Simulation summary

DFT (r2SCAN) run on Mn2 Rh1 Zr3 [P4/mmm] finished: energy above hull = 88 meV/atom, cohesive energy = 5.12 eV/atom, states at Fermi level = 0.88 per eV per atom, unenhanced Sommerfeld coefficient = 12.42 mJ/(mol K²), density = 7.35 g/cm³
DFT (r2SCAN) run on Ag2 Ba8 Pd1 Rh1 [P2/m] finished: energy above hull = 27 meV/atom, cohesive energy = 2.89 eV/atom, states at Fermi level = 0.47 per eV per atom, unenhanced Sommerfeld coefficient = 13.2 mJ/(mol K²), density = 4.46 g/cm³
DFT (r2SCAN) run on Co1 Nb1 Pt6 [C2/m] finished: energy above hull = 28 meV/atom, cohesive energy = 6.07 eV/atom, states at Fermi level = 0.63 per eV per atom, unenhanced Sommerfeld coefficient = 11.84 mJ/(mol K²), density = 18.15 g/cm³, formation energy with spin-orbit coupling = -0.391 eV/atom
DFT (r2SCAN) run on Bi2 Ga1 Hf3 Zr3 [P6̄2m] finished: energy above hull = 94 meV/atom, cohesive energy = 5.22 eV/atom, states at Fermi level = 0.30 per eV per atom, unenhanced Sommerfeld coefficient = 6.30 mJ/(mol K²), density = 10.66 g/cm³, formation energy with spin-orbit coupling = -0.363 eV/atom
DFT (r2SCAN) run on Ga2 Mg5 Zn1 [P6₃/mmc] finished: energy above hull = 52 meV/atom, cohesive energy = 2.06 eV/atom, states at Fermi level = 0.27 per eV per atom, unenhanced Sommerfeld coefficient = 5.04 mJ/(mol K²), density = 3.34 g/cm³
r2SCAN+rVV10 run on La2 Sb1 Se1 [R3̄m] finished: energy above hull = 3 meV/atom, cohesive energy = 5.39 eV/atom, states at Fermi level = 0.43 per eV per atom, unenhanced Sommerfeld coefficient = 4.04 mJ/(mol K²), density = 6.33 g/cm³, formation energy with spin-orbit coupling = -1.904 eV/atom
DFT (r2SCAN) run on Rh1 Ru1 [P3̄m1] finished: energy above hull = 0.0 meV/atom, cohesive energy = 5.88 eV/atom, states at Fermi level = 1.02 per eV per atom, unenhanced Sommerfeld coefficient = 4.82 mJ/(mol K²), density = 12.43 g/cm³
DFT (r2SCAN) run on Ca1 Y5 Zn6 [Cmmm] finished: energy above hull = 6 meV/atom, cohesive energy = 2.99 eV/atom, states at Fermi level = 0.71 per eV per atom, unenhanced Sommerfeld coefficient = 20.2 mJ/(mol K²), density = 5.31 g/cm³